formula & space group & theory & result \\
\hline
GeSn$_6$C & No. 156 & r2SCAN meta-GGA & volume of the unit cell (8 atoms) 229.1 Å³; volume per atom 28.64 Å³ \\
K2WO4 & C2/m & GGA-PBEsol & cell volume 510.5 Å³; number of atoms in the cell 28 \\
intermetallic Ta$_3$W$_5$ & No. 47 & GGA-PBEsol & conventional cell volume 130.4 Å³; number of formula units Z 1; volume per atom 16.30 Å³ \\
cubic BAs & No. 216 & MS-PBEl & unit-cell volume 111.0 Å³; number of formula units Z 4 \\
intermetallic LiAuSn & No. 194 & PET-OMAD-S (machine-learned potential) & unit cell volume (Z = 2) 112.9 Å³; volume per atom 18.82 Å³ \\
potassium silver indium bromide KAgInBr$_6$ & No. 149 & r2SCAN+rVV10 & volume of the unit cell (9 atoms) 292.8 Å³; volume per atom 32.53 Å³ \\
NaV2S4 & P2/m & MACE-MPA-0 (machine-learned potential) & volume of the unit cell 133.7 Å³; number of formula units Z 1; volume per atom 19.10 Å³ \\
SbGeSi6 & R3 & GFN1-xTB (tight binding) & unit cell volume (hexagonal axes, 24 atoms) 502.7 Å³; volume per atom 20.94 Å³ \\
intermetallic La$_2$InSn$_3$Al$_4$ & No. 38 & GGA-PBEsol & unit cell volume 483.8 Å³; number of atoms in the cell 20 \\
Ta$_3$P$_6$TeO$_{24}$ & No. 146 & r2SCAN meta-GGA & unit cell volume (hexagonal axes, 102 atoms) 1476 Å³; volume per atom 14.47 Å³ \\
Zr$_4$C$_2$PO & No. 166 & SG4 & cell volume (hexagonal axes) 329.7 Å³; number of atoms in the cell 24 \\
Cu$_3$GeN & No. 221 & N12 & unit cell volume (5 atoms) 61.08 Å³; volume per atom 12.22 Å³ \\
NiBe4Al & F-43m & r2SCAN meta-GGA & volume of the unit cell 216.0 Å³; number of atoms in the cell 24; volume per atom 9.000 Å³ \\
CsCl-type CoGa & - & N12-SX & volume of the unit cell 22.97 Å³; number of formula units Z 1 \\
potassium cerium protactinium selenide K$_3$Ce$_2$PaSe$_6$ & No. 12 & r2SCAN+rVV10 & unit-cell volume (24 atoms) 736.6 Å³; volume per atom 30.69 Å³ \\
zinc zirconium titanium nitride Zn$_3$Zr$_2$TiN$_6$ & No. 33 & r2SCANh & cell volume V (Z = 4) 621.6 Å³ \\